| Formula | Space group | expt. | Theory | Result |
|---|---|---|---|---|
| BaCo2Ga4 | Cmmm | - | r2SCAN | density 6.27 g/cm³; energy above competing phases 217 meV/atom; cohesive energy 3.41 eV/atom |
| YIr3Ga2 | P6/mmm | - | r2SCAN | density 13.08 g/cm³; energy above competing phases 17 meV/atom; cohesive energy 5.90 eV/atom; states at Fermi level 0.48 per eV per atom |
| LiCaBi | Pnma | - | r2SCAN | density 5.44 g/cm³; energy above competing phases -80 meV/atom; cohesive energy 2.95 eV/atom |
| BiGaTeO6 | P312 | - | r2SCAN | density 7.21 g/cm³; energy above competing phases -19 meV/atom; cohesive energy 4.20 eV/atom |
| Tl2SrS2 | R-3m | - | optB86b-vdW | density 6.36 g/cm³; energy above competing phases -1 meV/atom |
| Re3B | Cmcm | density 19.36 g/cm³ (orthorhombic, theoretical density from lattice) | PBE | density 18.89 g/cm³; cohesive energy 7.65 eV/atom; states at Fermi level 0.58 per eV per atom |
| VFeSb | F-43m | - | r2SCAN | density 7.56 g/cm³; cohesive energy 4.09 eV/atom; states at Fermi level 0.22 per eV per atom |
| Ni3CuIn2 | P-6m2 | - | PBEsol | density 8.414 g/cm³; mean distance to the nearest neighbour 2.488 Å; lattice constant a 5.094 Å; lattice constant c 4.122 Å; mean distance from the Cu site to its 6 nearest neighbours 2.496 Å |